Simulation summary

compound	symmetry	system	theory	remark	result
TmP5	P21/m	holes	HSE06 hybrid DFT	-	maximum PF/τ at 300 K 5.0 ×10¹⁰ W/(m K² s); maximum PF/τ at 600 K 15 ×10¹⁰ W/(m K² s); maximum PF/τ at 900 K 26 ×10¹⁰ W/(m K² s)
Ag2HgSnTeS3	Cm	electrons in the conduction band	HSE06 with spin–orbit coupling	-	maximum PF/τ at 300 K 1.3 ×10¹⁰ W/(m K² s); maximum PF/τ at 600 K 3.7 ×10¹⁰ W/(m K² s); maximum PF/τ at 900 K 7.3 ×10¹⁰ W/(m K² s)
ordered Mg0.4Cd0.2Zn0.4Se	Imm2	electrons in the conduction band	HSE06 with spin–orbit coupling	-	maximum PF/τ at 300 K 1.6 ×10¹⁰ W/(m K² s); maximum PF/τ at 600 K 4.5 ×10¹⁰ W/(m K² s); maximum PF/τ at 900 K 8.0 ×10¹⁰ W/(m K² s)
alpha-CuAlCl4	-	electrons in the conduction band	HSE06 with spin–orbit coupling	-	maximum PF/τ at 300 K 2.6 ×10¹⁰ W/(m K² s); maximum PF/τ at 600 K 7.3 ×10¹⁰ W/(m K² s); maximum PF/τ at 900 K 13 ×10¹⁰ W/(m K² s)
AgCuCdSiS4	I-4	electrons	HSE06 with spin–orbit coupling	-	maximum PF/τ at 300 K 1.9 ×10¹⁰ W/(m K² s); maximum PF/τ at 600 K 5.3 ×10¹⁰ W/(m K² s); maximum PF/τ at 900 K 9.4 ×10¹⁰ W/(m K² s)
In2AlAsSe3	Cm	electrons in the conduction band	r2SCAN with spin–orbit coupling	-	maximum PF/τ at 300 K 1.8 ×10¹⁰ W/(m K² s); maximum PF/τ at 600 K 6.5 ×10¹⁰ W/(m K² s); maximum PF/τ at 900 K 15 ×10¹⁰ W/(m K² s)
Ba4In6O13	Iba2	hole transport	HSE06 with spin–orbit coupling	-	maximum PF/τ at 300 K 5.6 ×10¹⁰ W/(m K² s); maximum PF/τ at 600 K 11 ×10¹⁰ W/(m K² s); maximum PF/τ at 900 K 16 ×10¹⁰ W/(m K² s)
SnGe2O6	C2/c	hole transport	HSE06 with spin–orbit coupling	-	maximum PF/τ at 300 K 10 ×10¹⁰ W/(m K² s); maximum PF/τ at 600 K 16 ×10¹⁰ W/(m K² s); maximum PF/τ at 900 K 17 ×10¹⁰ W/(m K² s)
CsBiO2	C2/c	hole transport	HSE06 with spin–orbit coupling	-	maximum PF/τ at 300 K 12 ×10¹⁰ W/(m K² s); maximum PF/τ at 600 K 24 ×10¹⁰ W/(m K² s); maximum PF/τ at 900 K 30 ×10¹⁰ W/(m K² s)
AgAlSnSe4	I-4	electrons in the conduction band	HSE06 with spin–orbit coupling	-	maximum PF/τ at 300 K 4.9 ×10¹⁰ W/(m K² s); maximum PF/τ at 600 K 14 ×10¹⁰ W/(m K² s); maximum PF/τ at 900 K 20 ×10¹⁰ W/(m K² s)
NaSCN·2H2O	C2/c	hole transport	HSE06 with spin–orbit coupling	-	maximum PF/τ at 300 K 5.0 ×10¹⁰ W/(m K² s); maximum PF/τ at 600 K 5.5 ×10¹⁰ W/(m K² s); maximum PF/τ at 900 K 5.7 ×10¹⁰ W/(m K² s)
SmCuPb	P63mc	electrons	HSE06 hybrid DFT	-	maximum PF/τ at 300 K 2.3 ×10¹⁰ W/(m K² s); maximum PF/τ at 600 K 8.2 ×10¹⁰ W/(m K² s); maximum PF/τ at 900 K 15 ×10¹⁰ W/(m K² s)
LuAsSe	Pnma	hole transport	r2SCAN with spin–orbit coupling	The undoped crystal's own electrons and holes change the coefficient by 10 μV/K or more up to 10¹⁹ per cm³ at 300 K, up to 10²⁰ at 600 K and up to 10²⁰ at 900 K, and the second set's often at heavier doping and lower temperature too. Those values, of which some even have their sign reversed, hang on the gap, and on giving electrons and holes the same relaxation time. r2SCAN usually makes a gap too narrow	maximum PF/τ at 300 K 11 ×10¹⁰ W/(m K² s); maximum PF/τ at 600 K 36 ×10¹⁰ W/(m K² s); maximum PF/τ at 900 K 59 ×10¹⁰ W/(m K² s)
BaSe3	P-42_1m	hole transport	r2SCAN with spin–orbit coupling	The undoped crystal's own electrons and holes change the coefficient by 10 μV/K or more up to 10¹⁸ per cm³ at 900 K, and the second set's often at heavier doping and lower temperature too. Those values hang on the gap, and on giving electrons and holes the same relaxation time. r2SCAN usually makes a gap too narrow. HSE06 gives these bands a gap of 1.85 eV	maximum PF/τ at 300 K 21 ×10¹⁰ W/(m K² s); maximum PF/τ at 600 K 43 ×10¹⁰ W/(m K² s); maximum PF/τ at 900 K 50 ×10¹⁰ W/(m K² s)
Mg2HgTe3	Cc	hole transport	HSE06 with spin–orbit coupling	-	maximum PF/τ at 300 K 7.2 ×10¹⁰ W/(m K² s); maximum PF/τ at 600 K 20 ×10¹⁰ W/(m K² s); maximum PF/τ at 900 K 32 ×10¹⁰ W/(m K² s)
Pb(SeO3)2	P21/c	holes	HSE06 with spin–orbit coupling	-	maximum PF/τ at 300 K 6.6 ×10¹⁰ W/(m K² s); maximum PF/τ at 600 K 14 ×10¹⁰ W/(m K² s); maximum PF/τ at 900 K 18 ×10¹⁰ W/(m K² s)
Mg2AlTaN4	Pmn2_1	electrons in the conduction band	r2SCAN with spin–orbit coupling	-	peak relaxation-time-normalized power factor at 300 K with S at least 100 μV K⁻¹ in absolute value 4.4 ×10¹⁰ W/(m K² s)
ordered Sr0.5Ca0.5CO3	Pmc2_1	electrons in the conduction band	r2SCAN with spin–orbit coupling	-	peak relaxation-time-normalized power factor at 300 K with S at least 100 μV K⁻¹ in absolute value 5.0 ×10¹⁰ W/(m K² s)
Mg2CdTe3	Cc	hole transport	HSE06 with spin–orbit coupling	-	maximum PF/τ at 300 K 7.4 ×10¹⁰ W/(m K² s); maximum PF/τ at 600 K 21 ×10¹⁰ W/(m K² s); maximum PF/τ at 900 K 33 ×10¹⁰ W/(m K² s)
BeZnGe2As4	I-4	hole transport	HSE06 with spin–orbit coupling	-	peak relaxation-time-normalized power factor at 300 K with S at least 100 μV K⁻¹ in absolute value 6.2 ×10¹⁰ W/(m K² s); peak relaxation-time-normalized power factor at 600 K with S at least 100 μV K⁻¹ in absolute value 27 ×10¹⁰ W/(m K² s); peak relaxation-time-normalized power factor at 900 K with S at least 100 μV K⁻¹ in absolute value 57 ×10¹⁰ W/(m K² s)
KC3O3	Fddd	electrons in the conduction band	r2SCAN with spin–orbit coupling	The undoped crystal's own electrons and holes change the coefficient by 10 μV/K or more up to 10¹⁸ per cm³ at 900 K, and the second set's often at heavier doping and lower temperature too. Those values hang on the gap, and on giving electrons and holes the same relaxation time. r2SCAN usually makes a gap too narrow. HSE06 gives these bands a gap of 1.79 eV	maximum PF/τ at 300 K 8.3 ×10¹⁰ W/(m K² s); maximum PF/τ at 600 K 9.3 ×10¹⁰ W/(m K² s); maximum PF/τ at 900 K 9.4 ×10¹⁰ W/(m K² s)
MgSi2B12	Pnma	electrons in the conduction band	HSE06 with spin–orbit coupling	-	maximum PF/τ at 300 K 6.8 ×10¹⁰ W/(m K² s); maximum PF/τ at 600 K 18 ×10¹⁰ W/(m K² s); maximum PF/τ at 900 K 34 ×10¹⁰ W/(m K² s)
SrB6	Pm-3m	electrons in the conduction band	r2SCAN with spin–orbit coupling	The undoped crystal's own electrons and holes change the coefficient by 10 μV/K or more up to 10¹⁹ per cm³ at 300 K, up to 10²⁰ at 600 K and up to 10²⁰ at 900 K, and the second set's often at heavier doping and lower temperature too. Those values, of which some even have their sign reversed, hang on the gap, and on giving electrons and holes the same relaxation time. r2SCAN usually makes a gap too narrow. HSE06 gives these bands a gap of 0.41 eV	peak relaxation-time-normalized power factor at 300 K with S at least 100 μV K⁻¹ in absolute value 6.3 ×10¹⁰ W/(m K² s); peak relaxation-time-normalized power factor at 600 K with S at least 100 μV K⁻¹ in absolute value 17 ×10¹⁰ W/(m K² s); peak relaxation-time-normalized power factor at 900 K with S at least 100 μV K⁻¹ in absolute value 30 ×10¹⁰ W/(m K² s)
huntite-type ErAl3(BO3)4	-	hole transport	HSE06 hybrid DFT	The holes are so heavy that they may hop rather than move in bands, which the calculation assumes	maximum PF/τ at 300 K 3.5 ×10¹⁰ W/(m K² s); maximum PF/τ at 600 K 7.3 ×10¹⁰ W/(m K² s); maximum PF/τ at 900 K 12 ×10¹⁰ W/(m K² s)
Ag3BO3	R-3c	hole transport	HSE06 with spin–orbit coupling	-	maximum PF/τ at 300 K 16 ×10¹⁰ W/(m K² s); maximum PF/τ at 600 K 18 ×10¹⁰ W/(m K² s); maximum PF/τ at 900 K 20 ×10¹⁰ W/(m K² s)
Na2BO2(OH)	Pnma	holes	HSE06 with spin–orbit coupling	-	maximum PF/τ at 300 K 17 ×10¹⁰ W/(m K² s); maximum PF/τ at 600 K 25 ×10¹⁰ W/(m K² s); maximum PF/τ at 900 K 26 ×10¹⁰ W/(m K² s)
Ba3Hf2TiO9	P-3m1	holes	r2SCAN with spin–orbit coupling	-	maximum PF/τ at 300 K 35 ×10¹⁰ W/(m K² s); maximum PF/τ at 600 K 59 ×10¹⁰ W/(m K² s); maximum PF/τ at 900 K 74 ×10¹⁰ W/(m K² s)
ordered CaZr0.5Ti0.5GeO5	P-1	hole transport	HSE06 with spin–orbit coupling	-	maximum PF/τ at 300 K 10 ×10¹⁰ W/(m K² s); maximum PF/τ at 600 K 23 ×10¹⁰ W/(m K² s); maximum PF/τ at 900 K 29 ×10¹⁰ W/(m K² s)
Tm2O2S	P-3m1	holes	r2SCAN with spin–orbit coupling	-	maximum PF/τ at 300 K 11 ×10¹⁰ W/(m K² s); maximum PF/τ at 600 K 29 ×10¹⁰ W/(m K² s); maximum PF/τ at 900 K 44 ×10¹⁰ W/(m K² s)
normal spinel Mg2TiO4	Fd-3m	hole transport	HSE06 with spin–orbit coupling	-	maximum PF/τ at 300 K 48 ×10¹⁰ W/(m K² s); maximum PF/τ at 600 K 55 ×10¹⁰ W/(m K² s); maximum PF/τ at 900 K 53 ×10¹⁰ W/(m K² s)
HfTi2Pd4Sb4	I-42m	holes	r2SCAN with spin–orbit coupling	The undoped crystal's own electrons and holes change the coefficient by 10 μV/K or more up to 10¹⁸ per cm³ at 600 K and up to 10¹⁹ at 900 K, and the second set's often at heavier doping and lower temperature too. Those values hang on the gap, and on giving electrons and holes the same relaxation time	maximum PF/τ at 300 K 23 ×10¹⁰ W/(m K² s); maximum PF/τ at 600 K 49 ×10¹⁰ W/(m K² s); maximum PF/τ at 900 K 64 ×10¹⁰ W/(m K² s)
Nb3TeCl7	P-3m1	electrons in the conduction band	r2SCAN with spin–orbit coupling	The undoped crystal's own electrons and holes change the coefficient by 10 μV/K or more up to 10¹⁸ per cm³ at 600 K and up to 10¹⁹ at 900 K, and the second set's often at heavier doping and lower temperature too. Those values hang on the gap, and on giving electrons and holes the same relaxation time. r2SCAN usually makes a gap too narrow. HSE06 gives these bands a gap of 1.57 eV; The electrons are so heavy that they may hop rather than move in bands, which the calculation assumes	maximum PF/τ at 300 K 9.3 ×10¹⁰ W/(m K² s); maximum PF/τ at 600 K 9.3 ×10¹⁰ W/(m K² s); maximum PF/τ at 900 K 7.8 ×10¹⁰ W/(m K² s)